Simulation summary

r2SCAN+U gives Mn₃Fe₂V(PO₄)₆ (P1, #1) an elastic tensor component C24 of 0.1 GPa, an elastic tensor component C25 of 13.7 GPa, an elastic tensor component C26 of 0.3 GPa, an elastic tensor component C34 of 0.9 GPa, an elastic tensor component C35 of 16.3 GPa and an elastic tensor component C36 of -0.7 GPa.
r2SCAN meta-GGA gives Y2Pd2Al (Immm) a Re εr at 633 nm wavelength of -8.4 and an imaginary part of the dielectric function at 633 nm of 12.
r2SCAN meta-GGA gives Na₂TeO₄ (Pbcn, #60) a Na root mean square displacement (1D RMSD) at 0 K of 0.066 Å, a Te root mean square displacement (1D RMSD) at 0 K of 0.031 Å and an O root mean square displacement (1D RMSD) at 0 K of 0.058 Å.
r2SCAN+rVV10 predicts that K₈PuO₆ (R3̄, #148) has a calculated band gap with SOC of 0.00 eV.
r2SCAN+rVV10 gives P63/mmc Ti(10-10) on Pnma LaRhO3(110) a shortest interfacial contact distance of 1.92 Å and an interface dipole (ID) of 1.02 eV.
DFT (PBEsol) gives MgSiO₃ ilmenite a theoretical density of 3.773 g/cm^3, a nearest-neighbor distance averaged over all atoms of 1.818 Å, a cell parameter a of 4.748 Å, a c-axis length of 13.58 Å and an average bond length from Si to its 6 closest atoms of 1.803 Å. When it is measured, the density is 3.8 g/cm³ (ilmenite, 298 K) and a = 4.728, c = 13.559 Å (ilmenite type).
HSE06 hybrid DFT gives Cu₂CdSiTeSe₃ (001) (Cm, #8) (a half layer of Cu termination above Te, from the bulk band edges) a surface ionization potential (IP) of 5.03 eV.
r2SCAN meta-GGA gives Rh₃Au₂In₈ (Cmmm, #65) a mean Bader atomic volume of rhodium of 20.0 Å3, a mean Bader atomic volume of gold of 25.5 Å3 and a mean Bader atomic volume of indium of 19.8 Å3.